Computed values

We ran r2SCAN+rVV10 with HSE06 band edges on a tellurium-site vacancy (V_Te) in CuHg₂AlTe₄ (Pmn2₁, orthorhombic) (2a site, fractional coordinates 0, 0.14, 0.65, growth limit where the defect forms most readily) and found that its formation energy with the Fermi level at midgap is 1.34 eV.